{"compound": "aluminium thiophosphate", "space_group": "#23", "method": "r2SCAN+rVV10", "energy above hull [meV/atom]": 10, "cohesive energy [eV/atom]": 3.94, "density [g/cm³]": 2.11}